| compound | symmetry | case | method | (2+/3+) level relative to the valence band maximum [eV] | (2+/3+) level's depth below the conduction band minimum [eV] | (+/2+) level relative to the valence band maximum [eV] | (+/2+) level's depth below the conduction band minimum [eV] |
|---|---|---|---|---|---|---|---|
| Ba$_2$ZnN$_2$ (barium zinc nitride) | I4/mmm | Zn antisite on the N site | DD-RSH-CAM | 0.77 | 0.89 | 1.07 | 0.60 |